First-principles data

hexagonal La4As2O3 in P-6m2 | PBE | cell volume V: 206.8 Å³ | number of formula units Z: 1
orthorhombic Co3O4 in Cmmm | r²SCAN | volume of the conventional unit cell: 522.5 Å³ | number of atoms in the cell: 56
ScZr2NiCu2Ga3 in Amm2 | r²SCAN | unit-cell volume (Z = 2): 286.9 Å³
ScCr3O9 in Cc | r2SCAN+U | unit cell volume (52 atoms): 832.0 Å³
K3Na2AuO2Te in P-4m2 | MACE-MPA-0 (machine-learned potential) | volume of the conventional unit cell (9 atoms): 247.2 Å³
cubic LiCa4B3N6 in Im-3m | SOGGA11-X | unit cell volume: 361.2 Å³ | number of atoms in the cell: 28
tetragonal WPt3 in I4/mmm | EAM (force field) | unit cell volume (8 atoms): 127.1 Å³ | volume per atom: 15.89 Å³
diamond-cubic Ge in Fd-3m | GFN1-xTB (tight binding) | unit-cell volume (8 atoms): 195.2 Å³
α-PbO2-type SnO2 in Pbcn | CHGNet 0.3.0+D3(BJ) (machine-learned potential) | cell volume V (Z = 4): 145.9 Å³ | volume per atom: 12.16 Å³
tetragonal Sr5Ge3 in I4/mcm | r²SCAN | unit cell volume (Z = 4): 1052 Å³
tetragonal IrGa4Al in I4/mcm | OFR2 | unit-cell volume (24 atoms): 390.4 Å³
Cs4CdSc2Cl12 in R-3m | PBEsol | cell volume (hexagonal axes): 1639 Å³ | number of formula units Z: 3 | volume per atom: 28.75 Å³
trigonal SnPb2SSe2 in P-3m1 | optB88-vdW | conventional cell volume (6 atoms): 173.4 Å³
trigonal Cd2AsBr in P3m1 | PET-OMat-S (machine-learned potential) | cell volume (4 atoms): 132.8 Å³ | volume per atom: 33.21 Å³
MgAgAs-type TiPtGe | PBEsol | unit cell volume (12 atoms): 206.9 Å³ | volume per atom: 17.24 Å³
Cs2KCu2Br6 in C2/m | r2SCAN+rVV10 | unit cell volume: 784.7 Å³ | number of atoms in the cell: 22